DFT results

r2SCAN run on CaCeN2 in R-3m finished: modulus of elasticity in shear = 72.2 GPa, E-modulus = 183 GPa, transverse contraction ratio = 0.27, ρ = 5.51 g/cm^3, K = 131 GPa, elastic anisotropy (universal index) = 0.34
r2SCAN run on YCr6Si6 in Amm2 finished: modulus of elasticity in shear = 109 GPa, E-modulus = 232 GPa, transverse contraction ratio = 0.06, ρ = 5.15 g/cm^3, K = 83.6 GPa, elastic anisotropy (universal index) = 0.36
r2SCAN+rVV10 run on C14H18CoN12O8 in P-1 finished: modulus of elasticity in shear = 5.9 GPa, E-modulus = 15.6 GPa, transverse contraction ratio = 0.34, ρ = 1.73 g/cm^3, K = 11.3 GPa, elastic anisotropy (universal index) = 13
r2SCAN run on Cu3SnO4 in Cm finished: modulus of elasticity in shear = 24.4 GPa, E-modulus = 65.8 GPa, transverse contraction ratio = 0.35, ρ = 6.13 g/cm^3, K = 56.6 GPa, elastic anisotropy (universal index) = 3.5
r2SCAN run on Sr2LaMg9 in R-3m finished: modulus of elasticity in shear = 17.8 GPa, E-modulus = 45.3 GPa, transverse contraction ratio = 0.27, ρ = 2.56 g/cm^3, K = 32.5 GPa, elastic anisotropy (universal index) = 0.21
r2SCAN run on Sr4MgAg3 in Pmm2 finished: modulus of elasticity in shear = 12.1 GPa, E-modulus = 31.5 GPa, transverse contraction ratio = 0.30, ρ = 4.33 g/cm^3, K = 26.3 GPa, elastic anisotropy (universal index) = 0.71
r2SCAN+rVV10 run on C4H11ClSi in Pna2_1 finished: modulus of elasticity in shear = 3.6 GPa, E-modulus = 9.4 GPa, transverse contraction ratio = 0.31, ρ = 1.18 g/cm^3, K = 8.1 GPa, elastic anisotropy (universal index) = 0.37
r2SCAN run on ZrMnGe in Pnma finished: modulus of elasticity in shear = 86 GPa, E-modulus = 208 GPa
r2SCAN+U run on Co2Pd2O7 in Fd-3m finished: modulus of elasticity in shear = 81.3 GPa, E-modulus = 212 GPa, transverse contraction ratio = 0.30, ρ = 6.60 g/cm^3, K = 179 GPa, elastic anisotropy (universal index) = 0.35
r2SCAN run on LuNi5 in P6/mmm finished: modulus of elasticity in shear = 84 GPa, E-modulus = 217 GPa
r2SCAN run on AgIn(SeO4)2 in C2/m finished: modulus of elasticity in shear = 20 GPa, E-modulus = 52 GPa
r2SCAN run on PdPtSi2 in P21/m finished: modulus of elasticity in shear = 76 GPa, E-modulus = 199 GPa
r2SCAN run on Ho3WB7 in Cmcm finished: modulus of elasticity in shear = 163 GPa, E-modulus = 378 GPa, transverse contraction ratio = 0.16, ρ = 9.70 g/cm^3, K = 184 GPa, elastic anisotropy (universal index) = 0.14
r2SCAN+U run on SrCoRuO6 in P312 finished: modulus of elasticity in shear = 44.4 GPa, E-modulus = 117 GPa, transverse contraction ratio = 0.32, ρ = 4.93 g/cm^3, K = 96.0 GPa, elastic anisotropy (universal index) = 1.4
r2SCAN run on Y3AuAl3Sn2 in P-62m finished: modulus of elasticity in shear = 37.3 GPa, E-modulus = 96.6 GPa, transverse contraction ratio = 0.30, ρ = 6.43 g/cm^3, K = 78.4 GPa, elastic anisotropy (universal index) = 0.94
r2SCAN run on HoCr2Al20 in Fd-3m finished: modulus of elasticity in shear = 57.3 GPa, E-modulus = 143 GPa, transverse contraction ratio = 0.24, ρ = 3.65 g/cm^3, K = 92.5 GPa, elastic anisotropy (universal index) = 0.02